{"compound": "triclinic Cu2PO4", "space_group": "P-1", "method": "DFT-HSE06", "effective mass of holes mh along the highest-mass direction [m_e]": 45, "valence band DOS mass [m_e]": 7.2, "hole effective density of states (Nv) at 300 K [per cm³]": 4.8e+20}
{"compound": "junction between β-In0.5Al1.5O3 and β-Ga1.75Al0.25O3 on a (001) β-Ga2O3 substrate", "method": "a dielectric-dependent hybrid + SOC", "remark": "this method failed a lab check: barrier for holes", "valence band offset of the first layer with respect to the second layer [eV]": -0.291}
{"compound": "trigonal Ti6CoS2", "space_group": "P31m", "system": "neutral missing sulfur atom (v(S)), 27-atom host supercell", "method": "DFT (LDA)", "DOS within ~0.4 eV of EF [states/eV per atom]": 0.993}
{"compound": "tetragonal LaGaH4F2", "space_group": "I4/mmm", "method": "B3PW91", "computed electronic band gap [eV]": 3.3}
{"compound": "rhombohedral K6PuO6", "space_group": "R-3", "method": "r2SCAN+U", "average Bader volume of K [Å^3]": 20.0, "average Bader volume of Pu [Å^3]": 14.3, "average Bader volume of O [Å^3]": 17.3}
{"compound": "triclinic LiSmW2O8", "space_group": "P-1", "method": "r2SCAN shifted to the HSE06 gap", "remark": "4f levels left out", "direct absorption edge (α = 1 μm⁻¹) [eV]": 5.11, "computed excess of the optical onset over the energy gap [eV]": 0.14, "direct absorption edge (α = 10 μm⁻¹) [eV]": 5.47, "linear absorption coefficient (direct transitions, 589 nm) [per μm]": 0.00, "ideal solar cell efficiency for a 0.5 μm thick absorber with direct absorption only [%]": 0.0}
{"compound": "triclinic C12H18Dy2N2NiO20", "space_group": "P-1", "method": "r2SCAN+U+rVV10", "opposite-spin valence band edge below the VBM [eV]": 0.55, "opposite-spin conduction band edge above the CBM [eV]": 0.00}
{"compound": "tetragonal BaPr2FeS5", "space_group": "I4/mcm", "method": "DFT-r2SCAN", "remark": "4f levels left out", "computed electronic band gap [eV]": 0.2}
{"compound": "tetragonal Rb4GaBr5", "space_group": "I4", "method": "r2SCAN+rVV10", "computed electronic band gap [eV]": 3.8}
{"compound": "hexagonal SrAuBi", "space_group": "P63/mmc", "method": "MACE-MPA-0+D3(BJ) (machine-learned potential)", "lowest optical phonon frequency at Γ (imaginary shown as negative) [cm^-1]": -28.85}
{"compound": "monoclinic YRh3P2", "space_group": "C2/m", "method": "DFT-r2SCAN", "average Bader volume of Y [Å^3]": 14.0, "average Bader volume of Rh [Å^3]": 16.1, "average Bader volume of P [Å^3]": 14.9}
{"compound": "tetragonal Y3CoRu2", "space_group": "P4/mmm", "method": "DFT-r2SCAN", "bulk resistivity times mean free path along the axis where the product is largest [×10⁻¹⁶ Ω m²]": 53.5}
{"compound": "tetragonal Sc5Co2Bi", "space_group": "I4/mcm", "method": "DFT-r2SCAN", "nearest-neighbour bond length d(Sc–Co) [Å]": 2.65, "nearest-neighbour bond length d(Sc–Bi) [Å]": 3.10}
{"compound": "tetragonal LiBO2", "system": "electron transport", "method": "r2SCAN + SOC", "Seebeck coefficient S at T = 300 K and doping concentration 1e+18 cm⁻³ [μV K⁻¹]": -414, "Seebeck coefficient S at T = 300 K and doping concentration 1e+19 cm⁻³ [μV K⁻¹]": -222, "Seebeck coefficient S at T = 300 K and doping concentration 1e+20 cm⁻³ [μV K⁻¹]": -73}
{"compound": "film of rock-salt TbAs (100) on cubic ZnS (110)", "method": "r2SCAN+rVV10", "shortest film–substrate distance [Å]": 2.58, "interface dipole potential step ΔV [eV]": -0.941}
{"compound": "monoclinic Na2NpSnO6", "space_group": "P21/c", "method": "r2SCAN+U", "energy above the ground-state hull [meV atom⁻¹]": 33, "density ρ [g/cm3]": 6.51}